{"compound": "Cs2CuTaSe4", "space_group": "No. 70", "method": "r2SCAN+rVV10", "volume of the unit cell (64 atoms) [Å³]": 2113}